crystal	functional	calculated band gap of MoTeS [eV]	calculated band gap of Mo0.25W0.75Se2 [eV]
MoxW1−xSe2 (x = 0.25)/MoTeS heterobilayer	HSE06 with r2SCAN's spin-orbit shift	1.49	1.74